{"formula": "Br3La5O10Te2", "sg": "C2/m, No. 12", "xc": "r²SCAN shifted to the HSE06 gap", "direct absorption onset at α = 1 μm⁻¹ [eV]": 4.74, "calculated absorption onset relative to the band gap [eV]": 0.02, "direct absorption onset at α = 10 μm⁻¹ [eV]": 4.77, "α_direct at λ = 589 nm [per μm]": 0.00, "photovoltaic efficiency limit of a 0.5 μm film from direct optical transitions [%]": 0.0}
{"formula": "BiCoTi", "sg": "F-43m, No. 216", "xc": "r2SCAN", "remark": "signs depend on the cell's orientation", "frequency-doubling coefficient d14 [pm/V]": -17.0}